{"compound": "Li3KB4O8", "space_group": "R-3, rhombohedral", "system": "at 600 K", "method": "DFT (r2SCAN)", "phonon thermal conductivity [W/m-K]": 1.5, "phonon thermal conductivity of the isotopically pure crystal [W/m-K]": 1.5, "phonon thermal conductivity for a grain size of 100 nm [W/m-K]": 1.4, "lattice thermal diffusivity αL [mm²/s]": 0.44, "CV [MJ/(m³ K)]": 3.41, "heat-capacity-weighted mean anharmonic linewidth relative to frequency (%)": 6.8}
{"compound": "Y3Lu5O12", "space_group": "I2_12_12_1, orthorhombic", "system": "at 600 K", "method": "DFT (r2SCAN)", "κL,a [W/m-K]": 5.4, "κ_lat (b axis) [W/m-K]": 5.2, "lattice thermal conductivity along [001] [W/m-K]": 5.2}
{"compound": "Zr3O3N2", "space_group": "Cmc2_1, orthorhombic", "system": "at 600 K", "method": "DFT (r2SCAN)", "phonon thermal conductivity [W/m-K]": 4.8, "phonon thermal conductivity of the isotopically pure crystal [W/m-K]": 4.8, "phonon thermal conductivity for a grain size of 100 nm [W/m-K]": 3.7, "lattice thermal diffusivity αL [mm²/s]": 1.8, "CV [MJ/(m³ K)]": 2.66, "heat-capacity-weighted mean anharmonic linewidth relative to frequency (%)": 4.3}
{"compound": "barbosalite (Fe3P2O10H2)", "system": "at 300 K", "method": "r2SCAN+U", "κL,a [W/m-K]": 3.6, "κ_lat (b axis) [W/m-K]": 3.6, "lattice thermal conductivity along [001] [W/m-K]": 2.7}
{"compound": "Sr2BaS3", "space_group": "Immm, orthorhombic", "system": "at 600 K", "method": "r2SCAN+rVV10", "phonon thermal conductivity [W/m-K]": 2.9, "phonon thermal conductivity of the isotopically pure crystal [W/m-K]": 2.9, "phonon thermal conductivity for a grain size of 100 nm [W/m-K]": 2.0, "lattice thermal diffusivity αL [mm²/s]": 2.0, "CV [MJ/(m³ K)]": 1.41, "heat-capacity-weighted mean anharmonic linewidth relative to frequency (%)": 3.6}
{"compound": "weberite-type TaSm3O7", "space_group": "C222_1, orthorhombic", "system": "at 600 K", "method": "DFT (r2SCAN)", "phonon thermal conductivity [W/m-K]": 1.8, "phonon thermal conductivity of the isotopically pure crystal [W/m-K]": 1.8, "phonon thermal conductivity for a grain size of 100 nm [W/m-K]": 1.6, "lattice thermal diffusivity αL [mm²/s]": 0.67, "CV [MJ/(m³ K)]": 2.75, "heat-capacity-weighted mean anharmonic linewidth relative to frequency (%)": 7.5}
{"compound": "cubic FeGe", "system": "at 300 K", "method": "DFT (r2SCAN)", "phonon thermal conductivity [W/m-K]": 5.4, "phonon thermal conductivity of the isotopically pure crystal [W/m-K]": 5.5, "phonon thermal conductivity for a grain size of 100 nm [W/m-K]": 3.9, "lattice thermal diffusivity αL [mm²/s]": 1.8, "CV [MJ/(m³ K)]": 2.94, "heat-capacity-weighted mean anharmonic linewidth relative to frequency (%)": 1.2}
{"compound": "NaZn(CO3)(OH)", "space_group": "Pc, monoclinic", "system": "at 300 K", "method": "DFT (r2SCAN)", "κ_lat (b axis) [W/m-K]": 1.1, "lattice thermal conductivity along [001] [W/m-K]": 1.4}
{"compound": "HgZnTe2", "space_group": "Pmn21", "system": "at 300 K", "method": "r2SCAN+rVV10", "phonon thermal conductivity [W/m-K]": 1.1, "phonon thermal conductivity of the isotopically pure crystal [W/m-K]": 1.1, "phonon thermal conductivity for a grain size of 100 nm [W/m-K]": 0.70, "lattice thermal diffusivity αL [mm²/s]": 0.84, "CV [MJ/(m³ K)]": 1.29, "heat-capacity-weighted mean anharmonic linewidth relative to frequency (%)": 3.8}
{"compound": "Sc2Ba3H2O5", "space_group": "I4/mmm, tetragonal", "system": "at 600 K", "method": "DFT (r2SCAN)", "κL,a [W/m-K]": 3.7, "κ_lat (b axis) [W/m-K]": 3.7, "lattice thermal conductivity along [001] [W/m-K]": 1.6}
{"compound": "ScIn(PO4)2", "space_group": "I-4m2", "system": "at 300 K", "method": "DFT (r2SCAN)", "phonon thermal conductivity [W/m-K]": 9.5, "phonon thermal conductivity of the isotopically pure crystal [W/m-K]": 9.5, "phonon thermal conductivity for a grain size of 100 nm [W/m-K]": 6.7, "lattice thermal diffusivity αL [mm²/s]": 3.8, "CV [MJ/(m³ K)]": 2.53, "heat-capacity-weighted mean anharmonic linewidth relative to frequency (%)": 1.4}
{"compound": "AlCuGeSe4", "space_group": "I-4, tetragonal", "system": "at 600 K", "method": "DFT (r2SCAN)", "κL,a [W/m-K]": 3.1, "κ_lat (b axis) [W/m-K]": 3.1, "lattice thermal conductivity along [001] [W/m-K]": 3.5}
{"compound": "Al2SrS4", "space_group": "Fddd, orthorhombic", "system": "at 300 K", "method": "DFT (r2SCAN)", "phonon thermal conductivity [W/m-K]": 3.1, "phonon thermal conductivity of the isotopically pure crystal [W/m-K]": 3.1, "phonon thermal conductivity for a grain size of 100 nm [W/m-K]": 2.0, "lattice thermal diffusivity αL [mm²/s]": 2.0, "CV [MJ/(m³ K)]": 1.52, "heat-capacity-weighted mean anharmonic linewidth relative to frequency (%)": 1.4}
{"compound": "PtSnS4", "space_group": "P2/m", "system": "at 300 K", "method": "r2SCAN+rVV10", "κL,a [W/m-K]": 36, "κ_lat (b axis) [W/m-K]": 42, "lattice thermal conductivity along [001] [W/m-K]": 2.2}
{"compound": "TiFe4Si3", "space_group": "P4/mmm", "system": "at 600 K", "method": "DFT (r2SCAN)", "κL,a [W/m-K]": 21, "κ_lat (b axis) [W/m-K]": 21, "lattice thermal conductivity along [001] [W/m-K]": 19}
{"compound": "RbEuO2", "space_group": "R-3m", "system": "at 600 K", "method": "DFT (r2SCAN)", "κL,a [W/m-K]": 3.7, "κ_lat (b axis) [W/m-K]": 3.7, "lattice thermal conductivity along [001] [W/m-K]": 1.8}